DFT results

- Al2PBr (R-3m), at a pressure of 1.5 GPa: DFT (PBE) relative volume variation -2.933 %
- layered hexagonal MgMoN2, at a pressure of 16 GPa: DFT (PBEsol) relative volume variation -5.276 %
- rutile SnO2, at a pressure of 4 GPa: DFT (PBEsol) relative volume variation -2.011 %
- Co2ZrSi2 (I4/mmm), at 5 GPa: DFT (PBEsol) relative volume variation -2.350 %
- alpha-MoB2 (P6/mmm), at a pressure of 20 GPa: DFT (PBEsol) relative volume variation -5.437 %
- Ru2CoNiSi8 (R3m), at a pressure of 4 GPa: DFT (PBE) relative volume variation -2.311 %
- hcp Y, at a pressure of 4.5 GPa: DFT (PBEsol) relative volume variation -9.107 %
- ferroelectric LiNbO3, at a pressure of 4 GPa: DFT (PBEsol) relative volume variation -3.145 %
- L11 PtCu, at a pressure of 1.5 GPa: DFT (r2SCAN) relative volume variation -0.682 %
- beta-Sn (I41/amd), at a pressure of 6 GPa: DFT (PBEsol) relative volume variation -8.272 %
- B2AsSb (P-4m2), at a pressure of 12 GPa: DFT (PBEsol) relative volume variation -8.033 %
- LiBaAs (P-6m2), at a pressure of 1.5 GPa: DFT (PBEsol) relative volume variation -3.662 %